DFT results

Formula; Symmetry; Case; Method; Remark; Result; observed
Nb₆WPt; I4/mmm; -; DFT (r2SCAN); -; "Nb-4d N(E_F) per eV per Nb atom 0.65; W-5d N(E_F) per eV per W atom 0.61; Pt-5d N(E_F) per eV per Pt atom 0.54"; -
La₂MoO₆; I4₁/acd; at 600 K; DFT (r2SCAN); -; "cutoff frequency for 50% of the phonon heat transport 73 cm⁻¹; cutoff frequency for 90% of the phonon heat transport 465 cm⁻¹"; -
Nb₂Mo₃; C2/m; -; SCAN; -; atomic volume 16 Å³ per atom; -
zinc selenite (ZnSeO₃); Pnma; carbon-for-oxygen substitution (CO), site 8d at 0.19 0.08 0.37, in the growth that favours it most; r2SCAN with HSE06 band edges; further charges may be stable; "E_form at the VBM (q = +2) 2.99 eV; E_form at the VBM (q = +1) 5.22 eV; E_form at the VBM (q = 0) 7.35 eV; E_form at the VBM (q = -1) 9.63 eV"; -
CaLaCuSeS₂; Cmcm; -; DFT (r2SCAN); -; formation enthalpy -1.8 eV per atom; -
CdCl2-type cadmium dibromide; R3̄m; -; r2SCAN+rVV10; -; "wavenumber shift per unit pressure of the highest-lying mode 2.6 cm-1/GPa; Grüneisen parameter of the highest-frequency mode 0.30; lowest mode Grüneisen parameter γ_i, excluding modes below 50 cm-1 0.3; bulk modulus 20 GPa"; -
CaGaNbO₅; C2/c; -; DFT (r2SCAN); -; "first-order pressure coefficient of the electronic gap 10.5 meV/GPa; computed dE_g/d ln V -1.07 eV; B 101 GPa"; -
Mg₃Ta₄ReAu₄; P4/mmm; spin-orbit: if heavy; the bands' velocities (r2SCAN, with PBEsol's spin-orbit correction); -; plasma frequency (r2SCAN, with any SOC correction) 4.51 eV; -
BaZnBiH; P3m1; -; r2SCANh; -; computed band gap E_g 1.1 eV; -
La₅PtZn₄; P4/mmm; -; DFT (r2SCAN); -; "N(E_F) including spin-orbit coupling 0.77 per eV per atom; cohesion energy calculated with SO coupling 3.52 eV per atom"; -
AgZnAsO₄; I4̄; nitrogen-for-oxygen substitution (NO), in equilibrium with the phases into which the crystal would decompose; r2SCAN with HSE06 band edges; -; formation energy (E_F = E_g/2) 4.08 eV; -
CoNb₃S₆; P6₃22; -; DFT (r2SCAN); -; "mean coefficient of linear thermal expansion at 100 K 4.8 ×10⁻⁶ K⁻¹; mean coefficient of linear thermal expansion at 200 K 8.1 ×10⁻⁶ K⁻¹; mean coefficient of linear thermal expansion at 300 K 9.3 ×10⁻⁶ K⁻¹; mean coefficient of linear thermal expansion at 400 K 9.8 ×10⁻⁶ K⁻¹; mean coefficient of linear thermal expansion at 500 K 10.0 ×10⁻⁶ K⁻¹; mean coefficient of linear thermal expansion at 700 K 10.2 ×10⁻⁶ K⁻¹"; -
MnPd₆In₃; P2₁/m; -; DFT (r2SCAN); -; N(E_F) 0.31 per eV per atom; -
genthelvite (Zn₄Be₃Si₃O₁₂S); -; -; r2SCAN shifted to the HSE06 gap; -; "direct absorption edge (α = 10 μm⁻¹) 6.44 eV; direct absorption coefficient at 589 nm 0.00 per μm; theoretical maximum power conversion efficiency of a 0.5 μm thick solar cell from direct absorption 0.0 %"; -
LaYAl₂; P4/mmm; (110) face, 10.3 Å film; vdW-DF3-opt1; doubtful: it includes the strain energy of another functional's geometry; γ_surf 1.2 J m-2; -
Sr5Bi2Sb2; Cmce; -; r2SCAN+rVV10; -; atomic volume 36 Å³ per atom; -
HfZrNb₄; F4̄3m; -; DFT (r2SCAN); -; "Hf magnetic moment 0.13 μ_B; Zr magnetic moment 0.19 μ_B; Nb magnetic moment 0.03 μ_B"; -
Co₂Ag₂Ir₃; Cm; -0.8% biaxial strain in the (001) plane; PBEsol+DMFT; -; "largest screened d-shell local moment in the paramagnetic phase 0.953 μ_B; largest instantaneous d-electron local moment 1.671 μ_B; ratio of the quasiparticle effective mass to the band mass 1.781"; -
Na₂H₂ClF₃; Pm; +3% biaxial strain in the (001) plane; hybrid DFT (HSE06); -; softest optical mode frequency at q = 0 (negative if unstable) 60.61 cm⁻¹; -
monoclinic BaBiO3; C2/m; As substituting for Bi (site 1 of 2), 12.5% As; PBEsol0; -; "computed largest spacing between adjacent energy levels near the Fermi level 1.696 eV; computed E_LUMO − E_HOMO 1.696 eV"; -
CuPN₂; I4̄2d; -; DFT (r2SCAN); -; "wavenumber of the most intense Raman band 607 cm⁻¹; strongest Raman peak area as % of total spectral area 71; absolute Raman efficiency of the dominant peak 1100 ×10⁻⁹ per cm per sr; total Raman efficiency S_tot 1500 ×10⁻⁹ per cm per sr; mean optical dielectric constant 6.07"; -
barium nickel tetrafluoride (BaNiF₄); Cmc2₁; -; r2SCAN+U; -; "AFM ordering temperature (T_N) 45 K; mean-field ordering temperature 113 K; paramagnetic Curie–Weiss temperature -117 K; spin-wave bandwidth 29 meV; highest magnon speed 15 km s⁻¹"; Néel temperature 70 K (BaMnF4 type, antiferromagnetic order below this temperature, magnetic susceptibility)
Tl₂Ti₂O₇; Fd3̄m; -; r2SCAN+U+rVV10; -; "shear modulus G 51 GPa; E 139 GPa"; -
Y₅ScSe₆; C2/m; -; DFT (r2SCAN); -; elastic stiffness C46 34.3 GPa; -
PbBiO(PO₄); P1̄; -; DFT (r2SCAN); -; max. polar LO freq. 1080 cm⁻¹; -
YRhPt₂Ge₂; P3̄m1; -; DFT (r2SCAN); -; "L* (CIELAB colour) 76; color coordinate a* 5; CIE 1976 b* coordinate 2; CIE 1976 a,b chroma 5"; -
rhombohedral InSe(0001) grown on tetragonal YVO₄(100); -; -; r2SCAN+rVV10 with HSE06 band edges; -; "valence band step from YVO₄ to InSe 2.99 eV; conduction band step from YVO₄ to InSe -0.335 eV"; -
K3La3ZrS8; R-3m; -; r2SCAN+rVV10; -; "m*_DOS (electrons) 0.88 m_0; effective DOS N_c (T = 300 K) 2.1e+19 per cm³; gap to the next-higher conduction band 0.30 eV; hole effective mass m_p* 2.0 m_0; hole DOS mass m_dh 3.9 m_0; effective density of states for holes at T = 300 K 1.9e+20 per cm³"; -
VRhIr₂; Amm2; -; DFT (r2SCAN); -; net magnetic moment μ 0.0 μ_B/atom; -
orthorhombic bismuth sulphide; -; no spin; r2SCAN+rVV10; -; formation enthalpy -0.4 eV per atom; Bi2S3 (orthorhombic, Pnma): formation enthalpy -143.1 kJ/mol (298 K)
Sr₆Ca₂CuCo₇O₂₄; P1; -; r2SCAN+U; -; atomic volume 11 Å³ per atom; -
Sr₄GeTeBr₂; P2/m; -; r2SCAN+rVV10; -; "electron effective mass along b 0.26 m_0; effective mass m_n* for electrons 4° away from [101] 0.35 m_0; electron effective mass along [101̄] 1.4 m_0"; -